First-principles data

Formula	Symmetry	System	Method	ΔM_tot per vacancy [μ_B]
Ruddlesden–Popper Sr4Ru3O10	Cmce	neutral oxygen-site vacancy (V(O))	r²SCAN	0.00
3C-BaOsO3	-	neutral oxygen-site vacancy (V(O))	PBEsol	0.00